CsRhSe2 (P-3m1) by DFT-PBEsol => unit cell volume 100.0 Å³, number of formula units Z 1
CdZn (Fd-3m) by DFT-PBEsol => unit cell volume (16 atoms) 290.8 Å³, volume per atom 18.18 Å³
trigonal CGe14Si (P3m1) by DFT-PBEsol => unit cell volume (Z = 1) 341.9 Å³, volume per atom 21.37 Å³
UPuSe5 (P42mc) by DFT-r2SCAN => unit cell volume 325.5 Å³, number of atoms in the cell 14
Al4PAs3 (Pmm2) by DFT-r2SCAN => unit cell volume 177.9 Å³, number of formula units Z 1
Pb3SnS2Se2 (P4/mmm) by DFT-r2SCAN => unit cell volume (Z = 1) 220.3 Å³
AgZn2AlTe4 (I-42m) by DFT-r2SCAN => unit cell volume (Z = 2) 474.1 Å³, volume per atom 29.63 Å³
Pb2ZrTiO6 (P4/mmm) by PBE+rVV10L => unit cell volume 134.4 Å³, number of atoms in the cell 10, volume per atom 13.44 Å³
rhombohedral Cd5SSeTe3 (R3m) by DFT-HSE06 => unit cell volume (hexagonal axes) 958.7 Å³, number of atoms in the cell 30
monoclinic AsF7Pb (C2/m) by r²SCAN+rVV10 => unit cell volume 257.4 Å³, number of formula units Z 2
Li4Sr3Ge2N6 (C2/m) by DFT-r2SCAN => unit cell volume 386.9 Å³, number of formula units Z 2
tetragonal InS (I4/mmm) by r²SCAN+D3(BJ) => unit cell volume 175.9 Å³, number of atoms in the cell 8, volume per atom 21.98 Å³
orthorhombic CoMo4Nb (Cmm2) by DFT-PBEsol => unit cell volume 177.2 Å³, number of atoms in the cell 12
LaMn3AlN4 (P-1) by DFT-r2SCAN => unit cell volume (Z = 4) 438.8 Å³
wolframite-type MoNiO4 by DFT-r2SCAN => unit cell volume (Z = 2) 125.9 Å³
tetragonal BeGeNa2Te4 (I-4) by r²SCAN+rVV10 => unit cell volume (16 atoms) 486.2 Å³, volume per atom 30.39 Å³